DFT results

Sc₂RuZnC [#123]; r²SCAN; interband contribution to ε2 at 0.5 eV 9.1; interband contribution to ε2 at 0.75 eV 18; interband contribution to ε2 at 1 eV 37; interband contribution to ε2 at 1.25 eV 28; interband contribution to ε2 at 1.5 eV 27; interband contribution to ε2 at 2 eV 20
Sc₂ZrSn [#123]; r²SCAN; interband contribution to ε2 at 3 eV 9.8; interband contribution to ε2 at 5 eV 10
CaMg₁₄Al [#38]; r²SCAN; interband contribution to ε2 at 3 eV 3.4; interband contribution to ε2 at 5 eV 0.92
PtInGe [#166]; r²SCAN; interband contribution to ε2 at 0.5 eV 48; interband contribution to ε2 at 0.75 eV 32; interband contribution to ε2 at 1 eV 26; interband contribution to ε2 at 1.25 eV 24; interband contribution to ε2 at 1.5 eV 18; interband contribution to ε2 at 2 eV 13
In₅GaBi₂ [#55]; r2SCAN+rVV10; interband contribution to ε2 at 0.5 eV 208; interband contribution to ε2 at 0.75 eV 113; interband contribution to ε2 at 1 eV 82; interband contribution to ε2 at 1.25 eV 68; interband contribution to ε2 at 1.5 eV 51; interband contribution to ε2 at 2 eV 27
LaRh₃Bi [#74]; r²SCAN; interband contribution to ε2 at 0.5 eV 65; interband contribution to ε2 at 0.75 eV 63; interband contribution to ε2 at 1 eV 47; interband contribution to ε2 at 1.25 eV 34; interband contribution to ε2 at 1.5 eV 32; interband contribution to ε2 at 2 eV 21
PdPtBi₆ [#148]; r2SCAN+rVV10; interband contribution to ε2 at 3 eV 12; interband contribution to ε2 at 5 eV 4.3
WP₂ [#12]; r²SCAN; interband contribution to ε2 at 3 eV 13; interband contribution to ε2 at 5 eV 21
CaYRu2Si2 [P4mm]; r²SCAN; interband contribution to ε2 at 3 eV 8.9; interband contribution to ε2 at 5 eV 8.1
SrCaCuAl [R3m]; r2SCAN+rVV10; interband contribution to ε2 at 3 eV 3.0; interband contribution to ε2 at 5 eV 3.3
BaIrGeBi [#129]; r2SCAN+rVV10; interband contribution to ε2 at 0.5 eV 15; interband contribution to ε2 at 0.75 eV 6.1; interband contribution to ε2 at 1 eV 13; interband contribution to ε2 at 1.25 eV 14; interband contribution to ε2 at 1.5 eV 16; interband contribution to ε2 at 2 eV 11
Cu5Te2Se2 [C2/m]; r²SCAN; interband contribution to ε2 at 0.5 eV 55; interband contribution to ε2 at 0.75 eV 33; interband contribution to ε2 at 1 eV 20; interband contribution to ε2 at 1.25 eV 10; interband contribution to ε2 at 1.5 eV 5.0; interband contribution to ε2 at 2 eV 2.4
Sc₃AlO [#65]; r²SCAN; interband contribution to ε2 at 3 eV 13; interband contribution to ε2 at 5 eV 7.2
SrSbAs [#11]; r2SCAN+rVV10; interband contribution to ε2 at 3 eV 7.8; interband contribution to ε2 at 5 eV 8.8
Ba₁₂Ga₃O₄ [#204]; r2SCAN+rVV10; interband contribution to ε2 at 3 eV 6.0; interband contribution to ε2 at 5 eV 2.7
Hf2PdZn3 [P6/mmm]; r²SCAN; interband contribution to ε2 at 3 eV 11; interband contribution to ε2 at 5 eV 9.6
Ca₂RuIrSi₂ [#115]; r²SCAN; interband contribution to ε2 at 0.5 eV 4.8; interband contribution to ε2 at 0.75 eV 3.0; interband contribution to ε2 at 1 eV 18; interband contribution to ε2 at 1.25 eV 24; interband contribution to ε2 at 1.5 eV 23; interband contribution to ε2 at 2 eV 13
Y₂RuPt [#123]; r²SCAN; interband contribution to ε2 at 0.5 eV 84; interband contribution to ε2 at 0.75 eV 48; interband contribution to ε2 at 1 eV 30; interband contribution to ε2 at 1.25 eV 20; interband contribution to ε2 at 1.5 eV 14; interband contribution to ε2 at 2 eV 11
Sc₆WBi₂ [#189]; r²SCAN; interband contribution to ε2 at 0.5 eV 41; interband contribution to ε2 at 0.75 eV 30; interband contribution to ε2 at 1 eV 20; interband contribution to ε2 at 1.25 eV 23; interband contribution to ε2 at 1.5 eV 24; interband contribution to ε2 at 2 eV 18
Sr₂PtZn₂ [#12]; r²SCAN; interband contribution to ε2 at 3 eV 7.3; interband contribution to ε2 at 5 eV 3.6
Ta₂WSe₆ [#12]; r2SCAN+rVV10; interband contribution to ε2 at 0.5 eV 26; interband contribution to ε2 at 0.75 eV 11; interband contribution to ε2 at 1 eV 9.0; interband contribution to ε2 at 1.25 eV 5.7; interband contribution to ε2 at 1.5 eV 5.6; interband contribution to ε2 at 2 eV 8.6
Nb₅CrRu₄ [#123]; r²SCAN; interband contribution to ε2 at 3 eV 27; interband contribution to ε2 at 5 eV 17
NbFe [#221]; r²SCAN; interband contribution to ε2 at 0.5 eV 29; interband contribution to ε2 at 0.75 eV 32; interband contribution to ε2 at 1 eV 38; interband contribution to ε2 at 1.25 eV 42; interband contribution to ε2 at 1.5 eV 33; interband contribution to ε2 at 2 eV 19
Au₂ZnSb [#12]; r²SCAN; interband contribution to ε2 at 3 eV 8.5; interband contribution to ε2 at 5 eV 5.3
Rb₂Zn₃ScF₁₂ [#166]; r²SCAN; interband contribution to ε2 at 3 eV 0.13; interband contribution to ε2 at 5 eV 0.05
Y₂InC [#194]; r²SCAN; interband contribution to ε2 at 0.5 eV 15; interband contribution to ε2 at 0.75 eV 18; interband contribution to ε2 at 1 eV 25; interband contribution to ε2 at 1.25 eV 17; interband contribution to ε2 at 1.5 eV 16; interband contribution to ε2 at 2 eV 9.2
Ir₅In₂Sn₅ [#107]; r²SCAN; interband contribution to ε2 at 0.5 eV 57; interband contribution to ε2 at 0.75 eV 34; interband contribution to ε2 at 1 eV 21; interband contribution to ε2 at 1.25 eV 16; interband contribution to ε2 at 1.5 eV 18; interband contribution to ε2 at 2 eV 16
CuAu₂Zn [#119]; r²SCAN; interband contribution to ε2 at 3 eV 8.8; interband contribution to ε2 at 5 eV 4.9
Sr₃Ni₄Zn₄ [#217]; r²SCAN; interband contribution to ε2 at 3 eV 7.4; interband contribution to ε2 at 5 eV 4.4
Pt₆Cu₅Sn [#71]; r²SCAN; interband contribution to ε2 at 0.5 eV 46; interband contribution to ε2 at 0.75 eV 30; interband contribution to ε2 at 1 eV 25; interband contribution to ε2 at 1.25 eV 22; interband contribution to ε2 at 1.5 eV 18; interband contribution to ε2 at 2 eV 18
CrFe₂Zn [#35]; r²SCAN; interband contribution to ε2 at 3 eV 18; interband contribution to ε2 at 5 eV 7.5
Sn₂SbTe₄ [#65]; r2SCAN+rVV10; interband contribution to ε2 at 0.5 eV 25; interband contribution to ε2 at 0.75 eV 4.3; interband contribution to ε2 at 1 eV 4.9; interband contribution to ε2 at 1.25 eV 13; interband contribution to ε2 at 1.5 eV 24; interband contribution to ε2 at 2 eV 36